First-principles data

When Li₁₂Mg₃Hf₂Zr₇N₁₈ (space group Cm) is calculated with r2SCAN, the K0 is 149 GPa. We ran r2SCAN on Hf₂AlSn (space group P2₁/m) and found that its K0 is 114 GPa. When FePtCu₂ (space group I4̄m2) is calculated with r2SCAN, the K0 is 189 GPa. When Zn₂NiIrO₆ (space group P2₁/c) is calculated with r2SCAN+U, the K0 is 179 GPa. When C2H4N3O4PZn (space group Pca21) is calculated with r2SCAN+rVV10, the K0 is 35 GPa. When SmRu₂CP (space group Cmcm) is calculated with r2SCAN, the K0 is 199 GPa. When SbSiSe (space group C2/m) is calculated with r2SCAN+rVV10, the K0 is 23 GPa. When TlCu(CO₃)(OH) (space group P6₃/m) is calculated with r2SCAN+rVV10, the K0 is 33 GPa.